orthorhombic ZnGeP2 (Pna21), (010) face by r²SCAN => E_vac − E_VBM 5.52 eV
monoclinic ScHf6N (C2/c) by PBEsol => bulk elastic modulus 118 GPa
monoclinic MgGa6Al5 (C2/m) by r²SCAN => 400–700 nm absorption cross section per volume of a sphere in water in the small-particle limit 2.2 μm²/μm³, 700–1350 nm absorption cross section per volume of a sphere in water in the small-particle limit 0.64 μm²/μm³
monoclinic Ca3Pd2Ag4 (C2/m) by r²SCAN => N_3d(EF) of Ca in states/(eV·Ca atom) 0.33, N_4d(EF) of Pd in states/(eV·Pd atom) 0.14, N_4d(EF) of Ag in states/(eV·Ag atom) 0.033
C8H16Cl2S2Se (C2/c) by r²SCAN+rVV10 => mean energy of the filled chlorine 3p states measured from the valence band edge -2.16 eV
rhombohedral Ca2Rh3Ni (R-3m), +2% uniaxial strain along [1-100], other dimensions held by PBEsol => wavenumber of the lowest-lying optical phonon at the Brillouin zone centre (negative if imaginary) 101.3 1/cm
cubic Ni7Ge (Fm-3m) by r²SCAN+SOC => magnetization M 0.46 Bohr magnetons per atom
rock-salt SnAs (Fm-3m), (210) surface by r²SCAN => surface formation energy 0.51 J m-2
PbRuO3 (P21/m), at 4 GPa by HSE06+D3 => maximum first-shell Pb–neighbour separation r_max 2.409 Å, relative volume variation -4.270 %
olivine LiFePO4 by r²SCAN+rVV10 => computed min. direct gap 1.36 eV
Ti6BTe2 (P-62m) by r²SCAN => EFG tensor eigenvalue Vzz for B -0.75 ×10²¹ V/m², B-site field-gradient asymmetry parameter 0.00, absolute value of the nuclear quadrupole coupling constant of boron 0.738 MHz, highest nuclear quadrupole resonance frequency of boron 0.369 MHz, EFG tensor eigenvalue Vzz for Te -5.56 ×10²¹ V/m², Te-site field-gradient asymmetry parameter 0.00
orthorhombic ZrPdSn (Pnma), (010) face, 9.0 Å film by MACE-MPA-0 (machine-learned potential) (remark: doubtful) => surface formation energy 1.30 J m-2
MoO3·H2O (P-1) by r²SCAN+rVV10 => computed min. direct gap 3.57 eV
zinc-blende CdS (F-43m), +1.5% shear strain between [110] and [001] by r²SCANh => computed band-gap energy 2.08 eV [experiment: unstrained CdS (sphalerite, F-43m): band gap = 2.42 eV (298 K)]
rhombohedral Fe3Rh2 (R-3m) by r²SCAN => μ_Rh 1.09 μB
cubic ErGa3 (Pm-3m) by r²SCAN with the coupling to phonons => γ (r2SCAN) 6.94 mJ/(mol K²)